Cu$_{2}$SeF (C2/m) / HSE06 / calculated electronic band gap: 0.0 eV
Y$_{6}$CN$_{2}$S$_{2}$ (C2/m) / HSE06 / calculated electronic band gap: 0.0 eV
SrNiCuGe (P6$_{3}$mc) / r2SCAN / calculated electronic band gap: 0.0 eV
In$_{3}$BN$_{4}$ (P$\bar{4}$3m), pressurized to 9 GPa / HSE06 / calculated electronic band gap: 1.0 eV
C$_{7}$H$_{7}$ClO$_{2}$S (P2$_{1}$/c) / HSE06 / calculated electronic band gap: 4.8 eV
C$_{2}$HgN$_{2}$S$_{2}$ (C2/m) / HSE06+D3 / calculated electronic band gap: 3.5 eV
LaHo$_{3}$S$_{6}$ (P2$_{1}$/m) / HSE06 (remark: 4f levels left out) / calculated electronic band gap: 1.8 eV
C$_{12}$H$_{14}$Ru (P2$_{1}$2$_{1}$2$_{1}$), pressurized to 1.5 GPa / HISS / calculated electronic band gap: 4.3 eV